DFT results

Within r2SCAN meta-GGA, ScMgSn2 in I4/mmm is found to have a n(Sc 3d) per atom summed over filled states of 2.1, an occupied Sc 3d band centre relative to E_F of -1.65 eV, a n(Sn 5s) per atom summed over filled states of 1.5, an occupied Sn 5s band centre relative to E_F of -7.57 eV, a n(Sn 5p) per atom summed over filled states of 3.1 and an occupied Sn 5p band centre relative to E_F of -3.21 eV.
Within r2SCAN+rVV10 shifted to the HSE06 gap, CsCeS₂ in P6₃/mmc is found to have a lowest photon energy with direct absorption coefficient α_dir ≥ 1 μm⁻¹ of 2.91 eV, a theoretical onset–gap separation (E_onset − E_gap) of 0.05 eV, a lowest photon energy with direct absorption coefficient α_dir ≥ 10 μm⁻¹ of 5.33 eV, an optical absorption coefficient for vertical transitions at a wavelength of 589 nm of 0.00 per μm and a η_max of an ideal 0.5 μm thick solar cell (direct transitions only) of 4.9 %.
Within r2SCAN meta-GGA, Sc₃Pd₇ in C2/m is found to have a n(Sc 3d) per atom summed over filled states of 1.7, an occupied Sc 3d band centre relative to E_F of -2.76 eV, a n(Pd 4d) per atom summed over filled states of 9.3 and an occupied Pd 4d band centre relative to E_F of -3.13 eV.
NaDyS₂ in R3̄m was studied in r2SCAN meta-GGA, where its bulk/shear modulus ratio equals 1.48, its longitudinal sound velocity equals 4.56 km/s, its shear wave velocity equals 2.72 km/s, its average acoustic velocity equals 3.01 km/s, its Debye temperature T_D equals 317 K and its lower limit of lattice thermal conductivity equals 0.70 W m⁻¹ K⁻¹.
CuPt-ordered In₀.₅Ga₀.₅P in R3m was studied in r2SCAN meta-GGA, where its In root mean square displacement (1D RMSD) at 0 K equals 0.040 Å, its Ga root mean square displacement (1D RMSD) at 0 K equals 0.043 Å and its P root mean square displacement (1D RMSD) at 0 K equals 0.048 Å.
Nb₅CuSn₃ in P6₃/mcm was studied in r2SCAN meta-GGA, where its principal EFG component V_zz at the Cu site equals -2.21 ×10²¹ V/m², its quadrupole asymmetry parameter for copper equals 0.00, its absolute value of eQV_zz/h at the copper nucleus equals 11.8 MHz, its highest zero-field quadrupole resonance frequency of the Cu nuclei equals 5.89 MHz, its principal EFG component V_zz at the Sn site equals 8.36 ×10²¹ V/m² and its quadrupole asymmetry parameter for tin equals 0.69.
Within r2SCAN meta-GGA, Cu₂Zn₃Al in Fddd is found to have an incompressibility of 118 GPa.
BaSO₄ in Pnma was studied in BLYP, where its formation energy from the elements equals -2.2 eV/atom. When it is measured, the formation enthalpy is -1465 kJ/mol, or -2.531 eV/atom (barite, 298 K).
Within r2SCAN+rVV10 with HSE06 band edges, Co₂FeSi (111) deposited on CdCl₂ (0001) (remark: this method failed a lab check: a barrier's change between two metals on one substrate) is found to have a Φ_Bn of 0.0672 eV and a Φ_Bp of 4.79 eV.
Within MACE-MPA-0 (machine-learned potential), FePd₂Cu in P4/mmm (+1.5% strain along the [001] axis, no transverse cell relaxation) is found to have a lowest zone-center optical phonon frequency (negative if imaginary) of 97.76 1/cm.
Within HSE06 hybrid DFT, the O 1s photoelectron line of layered perovskite Sr₂Nb₂O₇ in Cmc2₁ is found to have a core-electron binding energy (CEBE) measured from the VB top of 526.42 eV.
Within r2SCAN meta-GGA, LaYO3 in Ibca is found to have a La root mean square displacement (1D RMSD) at 298 K of 0.071 Å, an Y root mean square displacement (1D RMSD) at 298 K of 0.067 Å and an O root mean square displacement (1D RMSD) at 298 K of 0.084 Å.
Within r2SCAN+rVV10, Nb4P3N in P63/mmc is found to have a formation energy from the elements of -1.1 eV/atom.
Hf₂CrCo₃ in R3̄m was studied in r2SCAN meta-GGA, where its reflectivity (450 nm) equals 58 %, its reflectivity (550 nm) equals 59 %, its reflectivity (633 nm) equals 61 % and its reflectivity (650 nm) equals 61 %.
Within r2SCAN meta-GGA, Ti₄Cr₂Ga₃C₃ in C2/c is found to have a n(Ti 3d) per atom summed over filled states of 2.8, an occupied Ti 3d band centre relative to E_F of -2.69 eV, a n(Cr 3d) per atom summed over filled states of 5.0, an occupied Cr 3d band centre relative to E_F of -2.58 eV, a n(Ga 4s) per atom summed over filled states of 1.2 and an occupied Ga 4s band centre relative to E_F of -6.40 eV.
Within r2SCAN meta-GGA, Sc₃SnO in P4/mbm is found to have a ρ of 5.07 g cm⁻³, an energy relative to the most stable decomposition products of 61 meV/atom, a crystal binding energy relative to isolated atoms of 5.27 eV/atom and a DOS at the Fermi level of 0.60 per eV per atom.